Simulation summary

Calculations on RbFeF6 (R-3) (wavelength: 193) with DFT-HSE06 yield a real part of the complex refractive index at 193 nm from HSE06 bands of 2.16 and a birefringence Δn (λ = 193 nm, HSE06 bands) of 0.079.